DFT results

Task: estimate the r2SCAN meta-GGA result for InPt$_{6}$Mn in P4/mmm.
Answer: Mn 3d orbital occupancy per atom 5.5, manganese 3d band centre (filled states only, Fermi level at zero) -2.86 eV, Pt 5d orbital occupancy per atom 9.0, platinum 5d band centre (filled states only, Fermi level at zero) -3.32 eV, In 5s orbital occupancy per atom 1.2 and indium 5s band centre (filled states only, Fermi level at zero) -6.62 eV

Task: estimate the LAK result for TaFeSr$_{2}$O$_{6}$ in P4/mmm (+2% biaxial strain in the (001) plane).
Answer: net spin moment 0.50 μB/atom

Task: estimate the SevenNet-0 (machine-learned potential) result for BiNdSbO$_{4}$I in I4/mmm.
Answer: formation energy per atom -1.96 eV per atom

Task: estimate the HSE06+D3 result for C$_{10}$H$_{8}$N$_{2}$ in P2$_{1}$/c (at 4.5 GPa).
Answer: calculated smallest valence-to-conduction band gap at the same k-point 3.812 eV and directionally averaged hole effective mass (harmonic mean) 2.204 m0

Task: estimate the r2SCAN with HSE06 band edges result for the Mo vacancy in molybdenum trioxide in Pna2$_{1}$ (in the growth that favours it most) (remark: further charges may be stable).
Answer: charge-state +2 formation energy (E$_{F}$ at the VB maximum) 4.59 eV, charge-state +1 formation energy (E$_{F}$ at the VB maximum) 5.85 eV, charge-state 0 formation energy (E$_{F}$ at the VB maximum) 7.19 eV, charge-state -1 formation energy (E$_{F}$ at the VB maximum) 8.72 eV, charge-state -2 formation energy (E$_{F}$ at the VB maximum) 10.13 eV and charge-state -3 formation energy (E$_{F}$ at the VB maximum) 13.41 eV

Task: estimate the r2SCAN meta-GGA result for InPtV$_{6}$ in Pm$\bar{3}$.
Answer: V 3d orbital occupancy per atom 4.0, vanadium 3d band centre (filled states only, Fermi level at zero) -1.56 eV, Pt 5d orbital occupancy per atom 8.8, platinum 5d band centre (filled states only, Fermi level at zero) -4.59 eV, In 5s orbital occupancy per atom 1.2 and indium 5s band centre (filled states only, Fermi level at zero) -6.95 eV

Q: What does r2SCAN+rVV10 give for amorphous 54La$_{2}$O$_{3}$·46Al$_{2}$O$_{3}$ (remark: a learned potential made the glass)?
A: The harmonic heat capacity at 500 K is 0.497 J/(g K) and the harmonic heat capacity at 600 K is 0.514 J/(g K).

Task: estimate the r2SCAN+rVV10 result for Cd3AsI2Br in Pm.
Answer: mean onsite force constant of the cadmium atoms 83 N/m, mean onsite force constant of the arsenic atoms 163 N/m, mean onsite force constant of the iodine atoms 49 N/m and mean onsite force constant of the bromine atoms 56 N/m

Q: What does r2SCAN+rVV10 with HSE06 band edges give for a F substitutional on Se in BaB$_{2}$Se$_{4}$ in Cc (site 4a at 0.1 0.22 0.53, in the growth that favours it most) (remark: further charges may be stable)?
A: The charge-state +1 formation energy (E$_{F}$ at the VB maximum) is 0.15 eV and the charge-state -1 formation energy (E$_{F}$ at the VB maximum) is 5.03 eV.

Task: estimate the optPBE-vdW result for CuAgAuPd in I$\bar{4}$m2.
Answer: volume per atom 16.0 A^3/atom

Q: What does HSE06 hybrid DFT give for Sn at a substitutional site complexed with Sn at a substitutional site in cubic diamond (carbon) (remark: Sn_C–Sn_C(-2) may not be converged)?
A: The metastable E(-2/-1) - E$_{VBM}$ is 4.20 eV and the metastable E$_{CBM}$ - E(-2/-1) is 1.10 eV.

Task: estimate the r2SCAN+rVV10 result for C24H19NO5S in P1.
Answer: volume per atom 9.6 A^3/atom